{"compound": "Sr₃TiGe₂O₉", "space_group": "P-3m1", "method": "r2SCAN shifted to the HSE06 gap", "onset of direct absorption at 1 per μm [eV]": 4.59, "calculated onset above band gap [eV]": 0.39, "onset of direct absorption at 10 per μm [eV]": 4.80, "direct absorption at 589 nm [per μm]": 0.00, "efficiency of an ideal solar cell 0.5 μm thick by direct absorption [%]": 0.0}
{"compound": "silver tetrafluoroaurate", "space_group": "C2/c", "method": "r2SCAN+rVV10 shifted to the HSE06 gap", "onset of direct absorption at 1 per μm [eV]": 3.35, "calculated onset above band gap [eV]": 0.17, "onset of direct absorption at 10 per μm [eV]": 3.69, "direct absorption at 589 nm [per μm]": 0.00, "efficiency of an ideal solar cell 0.5 μm thick by direct absorption [%]": 1.9}
{"compound": "Ni3OF5", "space_group": "P21", "method": "r2SCAN+U shifted to the HSE06 gap", "onset of direct absorption at 1 per μm [eV]": 3.20, "calculated onset above band gap [eV]": 0.42, "onset of direct absorption at 10 per μm [eV]": 3.61, "direct absorption at 589 nm [per μm]": 0.00, "efficiency of an ideal solar cell 0.5 μm thick by direct absorption [%]": 2.8}
{"compound": "TaTeO₅", "space_group": "P1", "method": "r2SCAN shifted to the HSE06 gap", "onset of direct absorption at 1 per μm [eV]": 3.48, "calculated onset above band gap [eV]": 0.01, "onset of direct absorption at 10 per μm [eV]": 3.70, "direct absorption at 589 nm [per μm]": 0.00, "efficiency of an ideal solar cell 0.5 μm thick by direct absorption [%]": 1.4}